DFT results

Task: estimate the GGA-PBEsol result for tetragonal MgCdZn2Se4 (I-42m).
Answer: unit cell volume 394.2 Å³ and number of formula units Z 2